First-principles data

r2SCAN+rVV10 predicts that cesium potassium vanadium sulfide (CsKVS₃) in C2/m, #12 has an energy above the hull (EAH) of 3 meV/atom, an E_coh of 4.05 eV per atom and a mass per unit volume of 2.97 g/cc. r2SCAN gives Fe₃Li₂Na₃O₁₅Zr₄ in P6̄2m, #189 a magnetisation μ₀M with spins free to rotate of 0.00 T and a net moment per magnetic atom from an unconstrained noncollinear calculation of 0.00 μ_B. r2SCAN+U predicts that AgCoO₈S₂ in P1̄, #2 has an elastic constant C11 of 121 GPa, an elastic constant C12 of 37.7 GPa, an elastic constant C13 of 30.0 GPa, an elastic constant C22 of 108 GPa, an elastic constant C23 of 28.3 GPa and an elastic constant C33 of 39.8 GPa. HSE06 + SOC predicts that electron transport in B₄GeO₇ in Pmn2₁, #31 has a S (600 K, doping 1e+18 cm⁻³) of -564 μV K⁻¹, a S (600 K, doping 1e+19 cm⁻³) of -367 μV K⁻¹, a S (600 K, doping 1e+20 cm⁻³) of -181 μV K⁻¹ and a S (600 K, doping 1e+21 cm⁻³) of -48 μV K⁻¹. r2SCAN gives calcium platinum silicide (Ca₂Pt₅Si₂) in P4/mmm, #123 a density of states at the Fermi level with spin-orbit coupling of 0.33 per eV per atom and an atomization energy per atom with SOC of 5.29 eV per atom. r2SCAN gives barium zirconium technetium arsenide (BaZr₄Tc₃As) in P4/nmm, #129 a net spin moment of 0.0 μB/atom. r2SCAN gives mercury vanadium oxide (HgV₂O₆) in Pbca, #61 a bulk/shear modulus ratio of 2.18, a longitudinal wave speed c_L of 5.14 km/s, a shear wave velocity of 2.74 km/s, a v_m of 3.06 km/s, a θ_D of 401 K and a glass limit of κ_lat of 1.1 W m-1 K-1. r2SCAN predicts that Ba₃MgO₈Si₂ in P3̄, #147 (at a temperature of 300 K) has a lattice thermal conductivity κ_L in the a direction of 0.99 W m-1 K-1, a LTC along the b-axis of 0.99 W m-1 K-1 and a lattice thermal conductivity along the c axis of 1.1 W m-1 K-1. r2SCAN predicts that magnesium ruthenium arsenide (MgRuAs) in Pnma, #62 has an elastic constant C11 of 221 GPa, an elastic constant C12 of 67.0 GPa, an elastic constant C13 of 83.9 GPa, an elastic constant C22 of 229 GPa, an elastic constant C23 of 131 GPa and an elastic constant C33 of 235 GPa. r2SCAN gives calcium gallium tin hydride (CaGaSnH) in P3m1, #156 a CBM effective mass of 0.29 m_e. r2SCAN with HSE06 band edges gives a F-on-O substitution in BaBe₂O₇Si₂ in Pmn2₁, #31 (Wyckoff position 4b at (0.13, 0.73, 0.86), most favourable chemical potential limit for the defect) a formation energy (E_F = E_g/2) of 0.52 eV. r2SCAN+rVV10 predicts that C₇H₈Cl₂O₄ in C2, #5 has an energy above the hull (EAH) of 270 meV/atom, an E_coh of 4.57 eV per atom and a mass per unit volume of 1.64 g/cc.